PBEsol predicts that tetragonal Ca₂Ni₂O₅ (P4/mmm) has a unit cell volume of 98.71 Å³ and a number of formula units Z of 1.